DFT results

Calculations on CoPdPtSi$_{3}$ (space group #99) with PET-OMat-S (machine-learned potential) yield a cell volume V of 79.27 Å³ and a number of formula units Z of 1.